Simulation summary

crystal; space group; theory; remark; result
PbSnSeTe; P4/mmm; PBE; -; cell volume V (4 atoms) 126.3 Å³
HfGeTi2O8; P2; PBE; -; cell volume V (12 atoms) 146.1 Å³
orthorhombic CsNbO3 (cesium niobate); Amm2, #38; PBEsol; -; "cell volume V 170.1 Å³; number of formula units Z 2"
hexagonal Rh5B4; P63/mmc, #194; PET-OMAD-S (machine-learned potential); -; "cell volume V 190.2 Å³; number of formula units Z 2"
rhombohedral Rb3Sc2CrO6; R-3m, #166; r2SCAN; -; cell volume V (hexagonal axes, Z = 3) 506.2 Å³
hexagonal SnSSe; P63mc, #186; HSE06+D3(BJ); -; "cell volume V 138.7 Å³; number of atoms in the cell 6; volume per atom 23.11 Å³"
HfZrTi6N8; Fm-3m; r2SCAN; -; "cell volume V 651.5 Å³; number of formula units Z 4"
Sr2RuSnO6; P4/mmm; PBE; not the ground state; cell volume V (10 atoms) 132.2 Å³
tetragonal La2AlSb4; P-4m2, #115; r²SCAN+rVV10; -; "cell volume V 205.3 Å³; number of atoms in the cell 7"
hexagonal AuPb; P63/mmc, #194; PET-OMat-S (machine-learned potential); -; "cell volume V 106.3 Å³; number of atoms in the cell 4"
hexagonal VSn2; P6222, #180; r2SCAN; -; cell volume V (Z = 3) 186.3 Å³
monoclinic Ba2WRe2O12; P21, #4; r2SCAN; -; "cell volume V 735.4 Å³; number of formula units Z 2; volume per atom 21.63 Å³"